When CdHgSSe (space group R3m, rhombohedral) is calculated with DFT (LDA), the unit cell volume (hexagonal axes, 12 atoms) is 316.9 Å³ and the volume per atom is 26.41 Å³.